At the HSE06 level, Sb2F13 in P-1, #2 shows a calculated single-spin-channel band gap of 6.89 eV.
According to HSE06, IrTiSr2O6 in Fm-3m, #225 has a calculated single-spin-channel band gap of 3.15 eV.
According to HSE06, In2CuSe2S2 in C2, #5 has a calculated single-spin-channel band gap of 1.99 eV.
According to HSE06, Rb2CePaTe4 in P2/m has a calculated single-spin-channel band gap of 2.25 eV.
According to HSE06, BiAg2BaF8 in Pmn21, #31 has a calculated single-spin-channel band gap of 4.91 eV.
At the HSE06 level, CoCrO4 in I41md shows a calculated single-spin-channel band gap of 2.72 eV.
According to HSE06, marcasite cobalt disulfide has a calculated single-spin-channel band gap of 2.99 eV.